DFT results

compound & symmetry & method & volume of the unit cell [Å³] & number of atoms in the cell \\
\hline
Pb5STe4 & C2/m & optB88-vdW & 694.5 & 20 \\